First-principles data

DFT (r2SCAN) gives Cu$_2$AgTa [P4/mmm] a density of states within about 0.2 eV of the Fermi level of 0.623 states/eV per atom, a mean Fermi velocity of 5.045 10⁵ m/s, a Drude plasma energy (mean over directions) of 5.881 eV, a Drude plasma energy (in the basal plane) of 6.379 eV, a Drude plasma energy (along c) of 4.731 eV and a resistivity times mean free path, ρλ (mean over directions) of 8.576 10⁻¹⁶ Ω m². WC predicts that AuNiPt$_4$ [P4/mmm] has a density of states within about 0.2 eV of the Fermi level of 1.263 states/eV per atom and a largest spin moment on one atom of 0.802 μB. PBEsol+SOC gives Cu$_3$Ag$_2$Ir [P2/m] a density of states within about 0.2 eV of the Fermi level of 0.535 states/eV per atom. BEEF-vdW predicts that GdAu$_{2}$Ge$_{2}$ [I4/mmm, #139] has a density of states within about 0.2 eV of the Fermi level of 0.581 states/eV per atom, a spin polarisation near the Fermi level of -55.88 % and a largest spin moment on one atom of 6.682 μB. hybrid DFT (HSE06) gives Y3PdZn3Ge2 [P-62m] a density of states within about 0.2 eV of the Fermi level of 0.279 states/eV per atom. HISS predicts that HfAlSi [P3212] has a density of states within about 0.2 eV of the Fermi level of 0.507 states/eV per atom. HSE12s gives NiCo$_4$ [Immm] (remark: doubtful: the cells may be in different spin or electronic states, so their differences needn't come from the stated change) a density of states within about 0.2 eV of the Fermi level of 0.244 states/eV per atom, a spin polarisation near the Fermi level of -25.74 % and a largest spin moment on one atom of 2.245 μB. DFT (r2SCAN) gives ordered ZrIn$_{0.5}$Al$_{0.5}$ [P4/mmm] (+1% equibiaxial strain in (100), other strain components zero) a density of states within about 0.2 eV of the Fermi level of 0.642 states/eV per atom, a mean Fermi velocity of 4.205 10⁵ m/s, an energy relative to the unstrained cell of 3.224 meV/atom and a mean in-plane stress, positive in tension of 2.402 GPa. DFT (PBEsol) predicts that the InHf$_2$C(11-20) surface [R3m] (8.2 Å thick) has a density of states within about 0.2 eV of the Fermi level of 0.666 states/eV per atom. optB86b-vdW gives CuCaO$_2$ [P4/mmm] (ε$_{biax}$ = -1.6% in the (110) plane) a density of states within about 0.2 eV of the Fermi level of 0.179 states/eV per atom, a mean Fermi velocity of 6.599 10⁵ m/s, an energy relative to the unstrained cell of 5.493 meV/atom and a mean in-plane stress, positive in tension of -4.576 GPa. DFT (PBEsol) gives PdPt5Ag2 [Immm] a density of states within about 0.2 eV of the Fermi level of 0.956 states/eV per atom. hybrid DFT (HSE06) predicts that Cu3Se2 [R32] (on the lattice of Pd3Se2) has a density of states within about 0.2 eV of the Fermi level of 0.815 states/eV per atom.